## La3Rh4Ge4 (space group I-43m)
r2SCAN meta-GGA results
magnetic moment per formula unit: 0.95 μB

## Mn3CoNi12 (space group P4/mmm)
r2SCAN meta-GGA results
total magnetic moment per formula unit: 20.84 μB

## Nb3SiC3 (space group P6_3/mmc)
DFT (PBEsol) results
total spin moment: 0.00 μB per formula unit

## ZrBe2 (space group P6/mmm)
r2SCAN meta-GGA results
magnetic moment: 0.00 μB per formula unit

## TiNb2C3 (space group P-3m1)
r2SCAN meta-GGA results
total magnetic moment per formula unit: 0.00 μB

## Ni3In (space group P63/mmc)
DFT (PBEsol) results
total spin moment per formula unit: 0.47 μB

## BiAuS2 (space group Pnma)
HSE06+D3 results
magnetic moment: 0.00 μB per formula unit

## Sn3V2S2Se8 (space group P3m1)
PBE+D3(BJ) results
remark: another spin order may be lower
net moment per formula unit: 2.26 μB